tetragonal SrAcCrO4 (#107) by r²SCAN, Reuss's bound at 300 K -> bulk modulus in the Reuss approximation at T = 300 K from the r2SCAN meta-GGA 143.0 GPa
tetragonal La2NiN2 (#139) by r²SCAN, Reuss's bound at 300 K -> bulk modulus in the Reuss approximation at T = 300 K from the r2SCAN meta-GGA 113.8 GPa